Compound; Symmetry; System; Theory; Remark; Result
UAl3(111) surface; Pm-3m; 9.7 Å film; MS-PBEl; not the ground state; net magnetic moment μ 0.53 Bohr magnetons per atom
Rb2LiPuBr5; Cmc2_1; -; r2SCAN+rVV10; -; E_form -1.87 eV per atom
Al2O3; Pbcn; Be on Al's site; r2SCAN with HSE06 band edges; further charges may be stable; "ZPL energy for electron capture by the 0 charge state 5.39 eV; relaxation energy E_rel (electron capture, initial charge 0) 1.50 eV; average phonon energy for electron capture in charge state 0 78 meV; lower bound on the HR factor for electron capture at charge 0 19.3; configuration-coordinate crossing-point barrier for electron capture by the 0 charge state 2.51 eV; emission peak energy for radiative electron capture in charge state 0 3.88 eV"
LaYAu4; -; (101) thin film, about 10 Å thick, with Pd for the outermost Au; r2SCAN meta-GGA; -; mean density of states in a window of roughly ±0.2 eV centred on EF 0.513 states/eV per atom